First-principles data

Task: estimate the r²SCAN with spin-orbit coupling result for Cd2SnSiAs4 (space group I-4).
Answer: split-off energy of the valence edge in r2SCAN 0.301 eV, spin splitting at the valence edge in r2SCAN 0.000 meV, linear coefficient of the valence edge's spin splitting in r2SCAN 0.23 eV Å, share of Rashba's pattern in the valence edge's spins in r2SCAN 0.00 % and share of the valence edge's spins on one axis in r2SCAN 50 %